When Nb2C (P-3m1) is calculated with r2SCAN+rVV10, the volume of the conventional unit cell (3 atoms) is 42.12 Å³.

When Pb2ZrTiO6 (Pmm2) is calculated with LDA, the volume of the conventional unit cell (10 atoms) is 131.7 Å³ and the volume per atom is 13.17 Å³.